Simulation summary

With r2SCAN+rVV10, we obtain for trigonal MgLaCsI₆ [P312, trigonal] a hole mass (in the ab plane) of 3.1 m_e and a hole mass (along c) of 15 m_e.